{"formula": "NaLuSe2", "sg": "R-3m, #166", "xc": "r2SCAN+rVV10", "mean Bader effective charge Q_B of Na [e]": 0.86, "mean Bader effective charge Q_B of Lu [e]": 1.92, "mean Bader effective charge Q_B of Se [e]": -1.39}
{"formula": "NdCoSi", "sg": "P4/nmm", "xc": "r²SCAN", "mean Bader effective charge Q_B of Nd [e]": 1.28, "mean Bader effective charge Q_B of Co [e]": -0.56, "mean Bader effective charge Q_B of Si [e]": -0.72}
{"formula": "NaZn2GaSe4", "sg": "I-42m", "xc": "r2SCAN+rVV10", "mean Bader effective charge Q_B of Na [e]": 0.83, "mean Bader effective charge Q_B of Zn [e]": 0.84, "mean Bader effective charge Q_B of Ga [e]": 1.11, "mean Bader effective charge Q_B of Se [e]": -0.91}
{"formula": "La6Au2N", "sg": "P21/c, #14", "xc": "r²SCAN", "mean Bader effective charge Q_B of La [e]": 1.04, "mean Bader effective charge Q_B of Au [e]": -2.09, "mean Bader effective charge Q_B of N [e]": -1.82}
{"formula": "C16H14Cl2O3", "sg": "P21, #4", "xc": "r2SCAN+rVV10", "mean Bader effective charge Q_B of C [e]": 0.17, "mean Bader effective charge Q_B of H [e]": 0.10, "mean Bader effective charge Q_B of O [e]": -1.20, "mean Bader effective charge Q_B of Cl [e]": -0.27}
{"formula": "FePdAs6", "sg": "C2/m", "xc": "r²SCAN", "mean Bader effective charge Q_B of Fe [e]": 0.28, "mean Bader effective charge Q_B of Pd [e]": -0.14, "mean Bader effective charge Q_B of As [e]": -0.02}
{"formula": "K2PbHgBr6", "sg": "R3, #146", "xc": "r2SCAN+rVV10", "mean Bader effective charge Q_B of K [e]": 0.86, "mean Bader effective charge Q_B of Pb [e]": 1.19, "mean Bader effective charge Q_B of Hg [e]": 0.79, "mean Bader effective charge Q_B of Br [e]": -0.62}
{"formula": "K2UF6", "sg": "P-62m, #189", "xc": "r2SCAN+U", "mean Bader effective charge Q_B of K [e]": 0.90, "mean Bader effective charge Q_B of U [e]": 2.91, "mean Bader effective charge Q_B of F [e]": -0.78}